Calculated properties

We ran r2SCAN+D3(BJ) on Ga incorporated on the Zn sublattice (Ga_{Zn}) in monoclinic Cu2ZnAl2 [#13] (1 out of 6) (remark: doubtful: it includes the strain energy of another functional's geometry) and found that its substitution energy E_sub is -0.10 eV.

We ran r2SCAN+rVV10 on orthorhombic CaY4Bi5 [#71] and found that its average imaginary part of the interband relative permittivity (800–2500 nm) is 14.

We ran r²SCAN on tetragonal ScTiNi4Al2 [#123] (remark: metallic, and in good metals electrons carry most of the heat) and found that its κ_e (Wiedemann–Franz, 300 K) is 27 W m⁻¹ K⁻¹, its Pugh ratio (K/G) is 2.21, its longitudinal elastic wave velocity (v_l) is 6.48 km s⁻¹, its transverse acoustic velocity is 3.44 km s⁻¹, its v_m is 3.85 km s⁻¹, its T_D is 487 K and its minimum lattice thermal conductivity κ_min is 1.3 W m⁻¹ K⁻¹.

We ran optB88-vdW on orthorhombic Ta3Rh5 [#65] (biaxially strained by +1.6% in the (001) plane, cell otherwise fixed) and found that its electronic DOS in a window of about ±0.2 eV centered on the Fermi energy is 0.793 states/eV per atom.

We ran r²SCAN on hexagonal Zr3PdPtAuZn3 [#174] and found that its imaginary dielectric function ε_2 (interband only) at 0.5 eV is 81, its imaginary dielectric function ε_2 (interband only) at 0.75 eV is 45, its imaginary dielectric function ε_2 (interband only) at 1 eV is 25, its imaginary dielectric function ε_2 (interband only) at 1.25 eV is 24, its imaginary dielectric function ε_2 (interband only) at 1.5 eV is 26 and its imaginary dielectric function ε_2 (interband only) at 2 eV is 28.

We ran r²SCAN on monoclinic Gd2Cr2C3 [#12] and found that its d ln μ/d ln V of the magnetic moment μ is 0.69 and its incompressibility K is 147 GPa.

We ran r²SCAN on hexagonal Hf4ZnC2As [#187] and found that its volume-normalised absorption cross-section of a small spherical particle in water over 400–700 nm is 16 μm²/μm³ and its volume-normalised absorption cross-section of a small spherical particle in water over 700–1350 nm is 8.8 μm²/μm³.

When AuCl3 [P21/c] (+3% shear strain between [001] and [010]) is calculated with rev-vdW-DF2, the theoretical band-gap energy is 1.02 eV.

We ran r2SCAN with HSE06's shift on amorphous Ge5Se81S14 (remark: a learned potential made the glass) and found that its real part of the refractive index at 1550 nm is 2.549.

When AlP0.875As0.125/GaAs, pseudomorphic on GaAs(001) is calculated with HSE06 + spin-orbit coupling, the conduction band offset (GaAs relative to AlP0.875As0.125) is 0.293 eV, the valence band offset (AlP0.875As0.125 relative to GaAs) is -0.853 eV, the theoretical bandgap of AlP0.875As0.125 is 1.86 eV and the theoretical bandgap of GaAs is 1.30 eV.

We ran r²SCAN on InSnBr3 [C2/m] and found that its average volume per atom is 36.2 A^3/atom.

We ran PET-OMat-S (machine-learned potential) on rhombohedral Mg6SeTe5 [#146] (+2% (10-10) biaxial strain) and found that its strain-induced change in total energy is 4.786 meV atom⁻¹ and its average in-plane stress (tensile positive) is 1.142 GPa.